Computed values

According to r²SCAN, Ca3AsBr3 (Pm-3m) has a unit cell volume of 207.8 Å³, a number of atoms in the cell of 7 and a volume per atom of 29.69 Å³. At the r²SCANh level, the yttrium scandium nitride YSc2N3 (P-3m1, No. 164) shows a unit cell volume (Z = 1) of 74.46 Å³. At the HSE level, the cobalt vanadium oxide Co2V2O7 (C2/m, No. 12) shows a cell volume of 265.3 Å³, a number of atoms in the cell of 22 and a volume per atom of 12.06 Å³. At the r²SCAN level, kappa-phase Hf9W4Ni shows a conventional cell volume of 551.0 Å³, a number of atoms in the cell of 28 and a volume per atom of 19.68 Å³. According to r²SCAN+rVV10, SnON (C2/m) has a unit-cell volume (Z = 4) of 223.7 Å³. At the PET-OMat-S (machine-learned potential) level, intermetallic ZrTaCo6Al4 (Pmm2, No. 25) shows a volume of the unit cell of 156.1 Å³ and a number of formula units Z of 1. At the MACE-MPA-0 (machine-learned potential) level, intermetallic RuAuCd2In2 (P4/mmm, No. 123) shows a unit cell volume of 555.4 Å³, a number of formula units Z of 4 and a volume per atom of 23.14 Å³. At the r²SCAN level, In12RhV3O28 (P1) shows a unit cell volume (Z = 1) of 529.3 Å³.